Computed values

Calculations on Ir with r2SCAN+rVV10 yield a volume of the conventional unit cell of 56.94 Å³ and a number of atoms in the cell of 4.

With r2SCAN meta-GGA, we obtain for BaS9 (P1, No. 1) a volume of the conventional unit cell of 297.9 Å³, a number of formula units Z of 1 and a volume per atom of 29.79 Å³.

With rVV10, we obtain for Hf3ZrSe5Te3 (P3m1, No. 156) a volume of the conventional unit cell (12 atoms) of 333.4 Å³ and a volume per atom of 27.78 Å³.

With DFT-LDA, we obtain for NbSnSi4Ge6 (C222, No. 21) a volume of the unit cell (24 atoms) of 544.3 Å³.